Calculated properties

Crystal & Space group & Method & Result \\
\hline
Ta3Mn2Ru & P4/mmm & r²SCAN & mean Bader basin volume (Ta) 14.2 Å³; mean Bader basin volume (Mn) 13.6 Å³; mean Bader basin volume (Ru) 18.0 Å³ \\
As1 Bi3 Ga4 & R3m, no. 160 & r2SCAN+rVV10 & mean Bader basin volume (Ga) 21.5 Å³; mean Bader basin volume (Bi) 38.3 Å³; mean Bader basin volume (As) 32.5 Å³ \\